Calculated properties

CoNi2Cu [P4mm] by PBE (remark: another spin order may be lower) => net moment per formula unit 2.71 μB